Computed values

According to r2SCAN with spin–orbit coupling, ZrVPt₆ (P4/mmm) has an orbital moment of V for a-axis magnetisation of 0.006 μB. At the r2SCAN+rVV10 level, RbLiThTe3 (Cmcm) shows a principal EFG component Vzz at the Rb site of -0.30 ×10²¹ V/m², an electric field gradient asymmetry η at the rubidium nucleus of 0.94, an unsigned quadrupole coupling constant (QCC) of Rb of 0.981 MHz, a position of the highest-frequency peak in the rubidium NQR spectrum of 0.558 MHz, a principal EFG component Vzz at the Li site of -0.037 ×10²¹ V/m² and an electric field gradient asymmetry η at the lithium nucleus of 0.57.